Simulation summary

C-type Y2O3, pair made of a fluorine atom occupying an oxygen lattice site and a nitrogen atom occupying an oxygen lattice site
functional: DFT-HSE06
association energy for E_F at midgap (positive means attraction): 0.39 eV
association energy for E_F at the CBM (positive means attraction): -0.15 eV
association energy for neutral pair from neutral constituents (positive means attraction): 3.04 eV

diamond cubic Si in Fd-3m, Sb on Si's site next to a vacancy of Si
functional: DFT-HSE06
association energy for (Sb_Si–v_Si)⁺ formed from Sb_Si⁺ + v_Si⁰ (positive means attraction): 0.91 eV
association energy for (Sb_Si–v_Si)⁰ formed from Sb_Si⁺ + v_Si⁻ (positive means attraction): 1.43 eV

wurtzite BeO, pair made of a boron atom occupying a beryllium lattice site and a missing beryllium atom
functional: PBE0
association energy for (B_Be–v_Be)²⁺ formed from B_Be⁺ + v_Be⁺ (positive means attraction): -0.27 eV
association energy for (B_Be–v_Be)⁺ formed from B_Be⁺ + v_Be⁰ (positive means attraction): 0.54 eV
association energy for (B_Be–v_Be)⁰ formed from B_Be⁺ + v_Be⁻ (positive means attraction): 1.12 eV
association energy for (B_Be–v_Be)⁻ formed from B_Be⁺ + v_Be²⁻ (positive means attraction): 1.64 eV
association energy for (B_Be–v_Be)³⁻ formed from B_Be⁻ + v_Be²⁻ (positive means attraction): -0.20 eV

rutile SnO2 in P42/mnm, pair made of a fluorine atom occupying an oxygen lattice site and an antimony atom occupying a tin lattice site
functional: DFT-r2SCAN
association energy for (F_O–Sb_Sn)²⁺ formed from F_O⁺ + Sb_Sn⁺ (positive means attraction): -0.63 eV

α-quartz GeO2 in P3121, F on O's site next to interstitial H
functional: DFT-HSE06
association energy for neutral pair from neutral constituents (positive means attraction): 2.57 eV

InGaZnO4 in P2/m, pair made of a tin atom occupying an indium lattice site and a missing oxygen atom, ordered alloy structure
functional: DFT-HSE06
association energy for (Sn_In–v_O)³⁺ formed from Sn_In⁺ + v_O²⁺ (positive means attraction): -0.83 eV
association energy for (Sn_In–v_O)⁺ formed from Sn_In⁺ + v_O⁰ (positive means attraction): -0.05 eV

α-GaN, pair made of an arsenic atom occupying a nitrogen lattice site and a tin atom occupying a gallium lattice site
functional: DFT-HSE06
association energy for E_F at the VBM (positive means attraction): -0.53 eV
association energy for E_F at midgap (positive means attraction): -0.13 eV
association energy for E_F at the CBM (positive means attraction): -0.13 eV
association energy for neutral pair from neutral constituents (positive means attraction): -0.13 eV

zinc-blende GaAs in F-43m, pair made of a beryllium atom occupying a gallium lattice site and a sulfur atom occupying an arsenic lattice site
functional: DFT-HSE06
association energy for (Be_Ga–S_As)⁰ formed from Be_Ga⁻ + S_As⁺ (positive means attraction): 0.43 eV

α-Ge, pair made of a substitutional bismuth impurity and a substitutional gallium impurity
functional: DFT-r2SCAN
association energy for (Bi_Ge–Ga_Ge)⁰ formed from Bi_Ge⁺ + Ga_Ge⁻ (positive means attraction): 0.41 eV

wurtzite AlN in P63mc, Zr on Al's site next to Zr on Al's site
functional: DFT-HSE06
association energy for E_F at the VBM (positive means attraction): -0.55 eV
association energy for E_F at midgap (positive means attraction): -0.55 eV
association energy for E_F at the CBM (positive means attraction): 1.34 eV
association energy for neutral pair from neutral constituents (positive means attraction): 1.12 eV

zincite (ZnO), pair made of a fluorine atom occupying an oxygen lattice site and a missing zinc atom
functional: DFT-HSE06
association energy for (F_O–v_Zn)⁺ formed from F_O⁺ + v_Zn⁰ (positive means attraction): 0.95 eV
association energy for (F_O–v_Zn)⁰ formed from F_O⁺ + v_Zn⁻ (positive means attraction): 1.32 eV
association energy for (F_O–v_Zn)⁻ formed from F_O⁺ + v_Zn²⁻ (positive means attraction): 1.66 eV

m-ZrO2, pair made of a titanium atom occupying a zirconium lattice site and an yttrium atom occupying a zirconium lattice site
functional: DFT-HSE06
association energy for E_F at midgap (positive means attraction): 0.19 eV
association energy for E_F at the CBM (positive means attraction): -0.21 eV
association energy for neutral pair from neutral constituents (positive means attraction): 0.43 eV

alpha-quartz SiO2 in P3221, pair made of a nitrogen atom occupying an oxygen lattice site and a sulfur atom occupying an oxygen lattice site
functional: DFT-r2SCAN
remark: the host may rearrange around N_O–S_O(+2)
association energy for (N_O–S_O)²⁺ formed from N_O⁺ + S_O⁺ (positive means attraction): 1.41 eV

HfZrO4 in Pc, La on Hf's site next to Sr on Hf's site, an ordered alloy
functional: DFT-HSE06
remark: the host may rearrange around La_Hf–Sr_Hf(+2); the host may rearrange around La_Hf(+1); the host may rearrange around Sr_Hf(+1)
association energy for (La_Hf–Sr_Hf)²⁺ formed from La_Hf⁺ + Sr_Hf⁺ (positive means attraction): 0.04 eV

anatase TiO2, pair made of an yttrium atom occupying a titanium lattice site and an yttrium atom occupying a titanium lattice site
functional: DFT-HSE06
remark: the host may rearrange around Y_Ti–Y_Ti(+2); the host may rearrange around Y_Ti(+1)
association energy for Fermi level at the host's own trapped hole's level (positive means attraction): 0.04 eV

c-In2O3, pair made of a hafnium atom occupying an indium lattice site and a zinc atom occupying an indium lattice site
functional: DFT-HSE06
association energy for E_F at midgap (positive means attraction): 0.48 eV
association energy for E_F at the CBM (positive means attraction): 0.48 eV
association energy for neutral pair from neutral constituents (positive means attraction): 2.27 eV

Si2N2O in Cmc21, Al on Si's site next to P on Si's site
functional: DFT-r2SCAN
association energy for (Al_Si–P_Si)⁺ formed from Al_Si⁰ + P_Si⁺ (positive means attraction): 0.53 eV
association energy for (Al_Si–P_Si)⁰ formed from Al_Si⁻ + P_Si⁺ (positive means attraction): 1.03 eV
association energy for (Al_Si–P_Si)²⁻ formed from Al_Si⁻ + P_Si⁻ (positive means attraction): -0.38 eV

baddeleyite-type HfO2, pair made of a sulfur atom occupying an oxygen lattice site and a strontium atom occupying a hafnium lattice site
functional: DFT-HSE06
association energy for (S_O–Sr_Hf)²⁺ formed from S_O⁴⁺ + Sr_Hf²⁻ (positive means attraction): 2.95 eV
association energy for (S_O–Sr_Hf)⁰ formed from S_O²⁺ + Sr_Hf²⁻ (positive means attraction): 1.69 eV
association energy for (S_O–Sr_Hf)²⁻ formed from S_O⁰ + Sr_Hf²⁻ (positive means attraction): 0.51 eV

bixbyite Sc2O3, oxygen–scandium divacancy
functional: DFT-HSE06
remark: the host may rearrange around v_O–v_Sc(+2)
association energy for (v_O–v_Sc)²⁺ formed from v_O²⁺ + v_Sc⁰ (positive means attraction): 1.41 eV

beta-Si3N4 in P63/m, pair made of a germanium atom occupying a silicon lattice site and a germanium atom occupying a silicon lattice site
functional: DFT-HSE06
association energy for (Ge_Si–Ge_Si)⁰ formed from Ge_Si⁰ + Ge_Si⁰ (positive means attraction): -0.05 eV
association energy for (Ge_Si–Ge_Si)²⁻ formed from Ge_Si²⁻ + Ge_Si⁰ (positive means attraction): 0.11 eV

4H-SiC, pair made of a phosphorus atom occupying a silicon lattice site and a missing carbon atom
functional: DFT-HSE06
association energy for (P_Si–v_C)³⁺ formed from P_Si⁺ + v_C²⁺ (positive means attraction): -0.94 eV
association energy for (P_Si–v_C)²⁺ formed from P_Si⁺ + v_C⁺ (positive means attraction): 0.13 eV
association energy for (P_Si–v_C)⁺ formed from P_Si⁺ + v_C⁰ (positive means attraction): 0.97 eV
association energy for (P_Si–v_C)⁰ formed from P_Si⁺ + v_C⁻ (positive means attraction): 1.59 eV
association energy for (P_Si–v_C)⁻ formed from P_Si⁺ + v_C²⁻ (positive means attraction): 1.92 eV

C in Fd-3m, Mg on C's site next to S on C's site
functional: DFT-HSE06
association energy for (Mg_C–S_C)²⁺ formed from Mg_C⁰ + S_C²⁺ (positive means attraction): 2.46 eV
association energy for (Mg_C–S_C)⁺ formed from Mg_C⁻ + S_C²⁺ (positive means attraction): 4.24 eV
association energy for (Mg_C–S_C)⁰ formed from Mg_C⁻ + S_C⁺ (positive means attraction): 5.66 eV
association energy for (Mg_C–S_C)²⁻ formed from Mg_C²⁻ + S_C⁰ (positive means attraction): 1.86 eV

tungstenite (WS2) in P63/mmc, pair made of a missing tungsten atom and the hydrogen interstitial
functional: DFT-HSE06
association energy for (v_W–H_i)⁰ formed from v_W⁻ + H_i⁺ (positive means attraction): 1.77 eV
association energy for (v_W–H_i)⁻ formed from v_W²⁻ + H_i⁺ (positive means attraction): 2.24 eV
association energy for (v_W–H_i)²⁻ formed from v_W²⁻ + H_i⁰ (positive means attraction): 2.39 eV

rock-salt MgO, pair made of a scandium atom occupying a magnesium lattice site and a titanium atom occupying a magnesium lattice site
functional: DFT-HSE06
association energy for (Sc_Mg–Ti_Mg)³⁺ formed from Sc_Mg⁺ + Ti_Mg²⁺ (positive means attraction): -0.89 eV
association energy for (Sc_Mg–Ti_Mg)²⁺ formed from Sc_Mg⁺ + Ti_Mg⁺ (positive means attraction): -0.41 eV
association energy for (Sc_Mg–Ti_Mg)⁺ formed from Sc_Mg⁺ + Ti_Mg⁰ (positive means attraction): 0.21 eV
association energy for (Sc_Mg–Ti_Mg)⁰ formed from Sc_Mg⁰ + Ti_Mg⁰ (positive means attraction): 0.81 eV